Simulation summary

At the r²SCAN level, Zr₂CoAu (P4/mmm) shows a net moment per formula unit of 0.00 μB. According to r2SCAN+rVV10, CdI₂ (R3m) has a net moment per formula unit of 0.00 μB.